First-principles data

Compound, Symmetry, System, Method, Result
tetragonal ordered Zr₀.₅Ti₀.₅Ga₃, No. 123, -, r2SCAN, field gradient Vzz (Zr) 0.93 ×10²¹ V/m²; field gradient's asymmetry (Zr) 0.00; quadrupole coupling size (Zr) 3.96 MHz; highest NQR line (Zr) 1.19 MHz; field gradient Vzz (Ti) -0.44 ×10²¹ V/m²; field gradient's asymmetry (Ti) 0.00
orthorhombic ZnLa₂O₄, No. 62, -, r2SCAN, calculated least direct gap 3.32 eV
trigonal Zn₂MgF₆, No. 162, at 300 K, r2SCAN, lattice thermal conductivity within one 100 nm grain (a) 4.6 W/(m K); lattice thermal conductivity within one 100 nm grain (b) 4.6 W/(m K); lattice thermal conductivity within one 100 nm grain (c) 4.5 W/(m K)
wurtzite GaN, P63mc, Cu on Ga's site, r2SCAN with HSE06 band edges, zero phonon line (electron capture at charge 0) 1.68 eV; relaxation energy (electron capture at charge 0) 0.37 eV; mean phonon energy (electron capture at charge 0) 68 meV; emission peak if radiative (electron capture at charge 0) 1.32 eV
tetragonal Au₃RbCs₂, No. 123, -, r2SCAN shifted to the HSE06 gap, calculated onset above band gap 0.93 eV; onset of direct absorption at 10 per μm 2.22 eV; direct absorption at 589 nm 5.6 per μm; efficiency of an ideal solar cell 0.5 μm thick by direct absorption 9.9 %
monoclinic Bi₄AgS₇, No. 8, -, r2SCAN+rVV10, calculated band gap with spin-orbit coupling 0.00 eV
tetragonal NiFeYSi₂, No. 119, -, r2SCAN+SOC, "orbital moments (spins along c, Ni) 0.001 μB; orbital moments (spins along [1 −1 0], Ni) 0.004 μB"
trigonal AlInSrGe₂, No. 156, "Sn_Al defect, 1 in 9", rev-vdW-DF2, density of states within about 0.4 eV of the Fermi level 0.175 states/eV per atom
ScGe(001) [Cmcm] on a Ba₃In₂O₆(001) [I4/mmm] substrate, -, -, r2SCAN+rVV10, shortest distance across 1.93 Å; interface dipole 1.38 eV
rhombohedral W₃PaRb₂O₁₂, No. 166, -, r2SCAN, width of hyperbolic range 0.00 eV; mean interband ε2 from 800 to 2500 nm 0.14
monoclinic Y₃LaS₆, No. 11, "(010) facet, 6.0 Å film", SG4, surface electron affinity 3.63 eV
tetragonal SnMn₆CrN₂, No. 123, -, r2SCAN, magnetisation 0.40 T; spin polarisation at Fermi level -7 %